First-principles data

Lu3ScB8 (space group P6/mmm, no. 191) was studied in DFT-HSE06, where its volume of the unit cell (Z = 1) equals 130.9 Å³ and its volume per atom equals 10.90 Å³.